DFT results

Calculations on cubic Na3SbSe4 (space group No. 217) with r²SCAN+rVV10 yield an energy above the hull (EAH) of 0.0 meV per atom, a cohesive energy (E_coh) of 3.00 eV/atom, a volumetric mass density of 4.11 g cm⁻³ and a formation energy with SOC of -0.874 eV/atom.
Calculations on Hf on Ca's site in SrCa3Hf4O12 (space group Pm) (site 1a at 0.48 0 0.51) with r²SCAN with HSE06 band edges (remark: further charges may be stable) yield a full width at half maximum of the emission band at 300 K for hole capture at charge +1 of 0.68 eV.
Calculations on MgSrBaSi2O7 (space group No. 4) (at a temperature of 300 K) with r²SCAN yield an a-axis lattice thermal conductivity of 1.9 W/m·K, a phonon thermal conductivity along b of 3.1 W/m·K and a κL along c of 3.1 W/m·K.
With r²SCAN, we obtain for PdPbRbF6 (space group No. 74) a palladium 4d occupation number per atom of 7.9, a VBM-referenced center of mass of the occupied Pd 4d partial DOS of -2.99 eV, a fluorine 2p occupation number per atom of 5.6 and a VBM-referenced center of mass of the occupied F 2p partial DOS of -3.64 eV.
Calculations on La on Ca's site in Ca3AsN (space group Pnma) (site 4c at 0.01 0.25 0.04) with r²SCAN with HSE06 band edges (remark: further charges may be stable) yield a number of unpaired electrons in the +1 charge state of 0.00 and a number of unpaired electrons in the 0 charge state of 1.
Calculations on the random-alloy phase of Cu2Cd0.25Mg0.75SiSe4 (space group No. 31) with HSE yield a computed E_gap of 1.95 eV.
Calculations on a nanosheet of MoNb2S6 with r²SCAN yield a mean nearest-neighbour distance of 2.433 Å, a vertical distance between the top and bottom atoms of 3.084 Å, a unit-cell edge length a of 5.721 Å and an average bond length from Nb to its 6 closest atoms of 2.467 Å.
With GW (G₀W₀@HSE06), we obtain for BaSi2 (space group No. 212) a computed E_gap of 0.44 eV. When BaSi2 (phase not stated) is measured, the band gap is 1.3 eV (indirect, approximate).
Calculations on Rb2Sb2Se3S (space group P1) with r²SCAN+rVV10 yield a G of 6.3 GPa, a Young's modulus of elasticity of 16.6 GPa, a Poisson's ratio of 0.32, a volumetric mass density of 4.13 g cm⁻³, a bulk modulus under hydrostatic loading of 13.2 GPa and a universal anisotropic index of 8.8.
Calculations on MoFeO4 (space group No. 5) with r²SCAN+U yield an energy above the hull (EAH) of 43 meV per atom and a volumetric mass density of 4.56 g cm⁻³. In experiments on MoFeO4 (β (MnMoO4 type, monoclinic), C2/m), the density is 4.368 g/cm³ (X-ray density).
Calculations on In5Ag2Sr (space group No. 71) with r²SCAN yield a bare intraband plasma frequency ħω_p of 5.03 eV, a minimum unscreened plasma energy over polarizations of 4.41 eV, an energy of the lowest plasmon mode of 10.67 eV, a −ε′/ε″ (633 nm) of 0.86, a fraction of incident sunlight absorbed by an opaque specimen of 27 % and a light transmittance τv of a 10 nm layer of 19 %.
With r²SCAN, we obtain for CuV2 (space group No. 71) a bulk modulus B of 138 GPa.